Calculated properties

Formula, Space group, System, Functional, Calculated band gap Eg [eV], observed
rubidium sodium copper phosphide (RbNaCu₄P₂), "R3m, No. 160", -, HSE, 1.74, -
cesium hexafluorostannate (Cs₂SnF₆), "P3̄m1, No. 164", -, HSE, 8.05, -
sphalerite (zinc sulfide), -, (001)-plane biaxial strain: +0.8%, PBE0@PBE, 4.10, "unstrained ZnS (zincblende, F-43m): band gap 3.8 eV (direct)"
Pb₄SeSTe₂, "P4/mmm, No. 123", -, r2SCAN0, 0.98, -
Cs2LiIrC6N6, Fm-3m, +2.4% biaxial strain in the (001) plane, HSE06@PBE, 6.54, -
lead fluoroiodide (PbIF), "R3̄m, No. 166", -, HSE, 3.20, -
Mg₅Al₂Po₃Se₅, "Cm, No. 8", -, r2SCAN+rVV10, 2.23, -
Ta3CN, P3m1, -, r²SCAN, 0.00, -
cadmium mercury sulfide (CdHgS₂), "P3m1, No. 156", -, LAK, 0.71, -
intermetallic Ti₂Ta₃Ir₃, "P6₃/mcm, No. 193", -, r²SCAN, 0.00, -
PbGeF₆, "R3̄m, No. 166", -, r²SCAN, 5.59, -
CsBr2F, P-6m2, -, r²SCAN, 2.44, -
K2AgP, Cmcm, -, WC, 1.17, -
Ca₂BrClF₂, "P4mm, No. 99", -, HSE, 6.79, -
Ru, -, "(111) film, about 11 Å thick, with Cu for the outermost Ru", GGA-PBE, 0.00, -
tantalum cobalt germanide (TaCoGe), "F4̄3m, No. 216", -, r2SCAN+rVV10, 1.39, -
thallium platinum oxide (TlPtO₃), "C2/m, No. 12", -, HSE, 2.66, -
lead tin fluoride (PbSnF₄), "R3̄m, No. 166", -, GGA-PBEsol, 3.19, "PbSnF4 (fluorite, Fm-3m): band gap 3.5 eV (quenched to room temperature)"
Li(H₂Se)(SeH), "C2/m, No. 12", -, HSE, 4.21, -
intermetallic OsAl₂, "I4/mmm, No. 139", (110)-plane biaxial strain: -0.5%, GW (G₀W₀@PBEsol), 0.91, -
LiNbWO6, P-421m, -, GW (G₀W₀@r2SCAN), 4.05, -
cubic perovskite BaSiO3, Pm-3m, -, HSE, 3.33, -
GdMg4Au4, I4/mmm, -, r²SCAN, 0.00, -
zinc-blende beryllium selenide, "F4̄3m, No. 216", (001)-plane biaxial strain: -2.25%, GGA-PBEsol, 2.23, unstrained BeSe (F-43m): band gap 4.0 eV